First-principles data

Q: What does r2SCAN + spin-orbit coupling give for p-type transport in BiTeS [C2/m] (remark: The undoped crystal's own electrons and holes change the coefficient by 10 μV/K or more up to 10²⁰ per cm³ at 300 K, up to 10²⁰ at 600 K and up to 10²¹ at 900 K, and the second set's often at heavier doping and lower temperature too. Those values, of which some even have their sign reversed, hang on the overlap, and on giving electrons and holes the same relaxation time. r2SCAN can close a real gap. HSE06 gives these bands no gap)?
A: The Seebeck coefficient at 900 K (doping 1e+18 per cm³) is -116 μV/K, the Seebeck coefficient at 900 K (doping 1e+19 per cm³) is -116 μV/K, the Seebeck coefficient at 900 K (doping 1e+20 per cm³) is -105 μV/K and the Seebeck coefficient at 900 K (doping 1e+21 per cm³) is 42 μV/K.

Q: What does r2SCAN + spin-orbit coupling give for holes in AlVO4 [C2/m]?
A: The Seebeck coefficient at 900 K (doping 1e+18 per cm³) is 875 μV/K, the Seebeck coefficient at 900 K (doping 1e+19 per cm³) is 677 μV/K, the Seebeck coefficient at 900 K (doping 1e+20 per cm³) is 479 μV/K and the Seebeck coefficient at 900 K (doping 1e+21 per cm³) is 281 μV/K.

Task: estimate the HSE06 + spin-orbit coupling result for electrons in ZnWN2 [P63mc].
Answer: Seebeck coefficient at 900 K (doping 1e+18 per cm³) -113 μV/K, Seebeck coefficient at 900 K (doping 1e+19 per cm³) -252 μV/K, Seebeck coefficient at 900 K (doping 1e+20 per cm³) -282 μV/K and Seebeck coefficient at 900 K (doping 1e+21 per cm³) -121 μV/K

Q: What does HSE06 + spin-orbit coupling give for p-type transport in Nb3S5 [P1]?
A: The Seebeck coefficient at 900 K (doping 1e+18 per cm³) is 32 μV/K, the Seebeck coefficient at 900 K (doping 1e+19 per cm³) is 35 μV/K, the Seebeck coefficient at 900 K (doping 1e+20 per cm³) is 62 μV/K and the Seebeck coefficient at 900 K (doping 1e+21 per cm³) is 72 μV/K.

Q: What does r2SCAN + spin-orbit coupling give for p-type transport in RbLi(NH2)2 [Pnma]?
A: The Seebeck coefficient at 900 K (doping 1e+18 per cm³) is 795 μV/K, the Seebeck coefficient at 900 K (doping 1e+19 per cm³) is 597 μV/K, the Seebeck coefficient at 900 K (doping 1e+20 per cm³) is 399 μV/K and the Seebeck coefficient at 900 K (doping 1e+21 per cm³) is 203 μV/K.

Task: estimate the HSE06 + spin-orbit coupling result for electrons in sulvanite Cu3NbSe4 [P-43m].
Answer: Seebeck coefficient at 900 K (doping 1e+18 per cm³) -736 μV/K, Seebeck coefficient at 900 K (doping 1e+19 per cm³) -538 μV/K, Seebeck coefficient at 900 K (doping 1e+20 per cm³) -340 μV/K and Seebeck coefficient at 900 K (doping 1e+21 per cm³) -150 μV/K

Task: estimate the HSE06 + spin-orbit coupling result for p-type transport in LaOS [Cmce].
Answer: Seebeck coefficient at 900 K (doping 1e+18 per cm³) 649 μV/K, Seebeck coefficient at 900 K (doping 1e+19 per cm³) 450 μV/K, Seebeck coefficient at 900 K (doping 1e+20 per cm³) 252 μV/K and Seebeck coefficient at 900 K (doping 1e+21 per cm³) 69 μV/K

Q: What does HSE06 + spin-orbit coupling give for electrons in the conduction band of GaAl2Sb3 [Cc]?
A: The Seebeck coefficient at 900 K (doping 1e+18 per cm³) is -693 μV/K, the Seebeck coefficient at 900 K (doping 1e+19 per cm³) is -495 μV/K, the Seebeck coefficient at 900 K (doping 1e+20 per cm³) is -300 μV/K and the Seebeck coefficient at 900 K (doping 1e+21 per cm³) is -125 μV/K.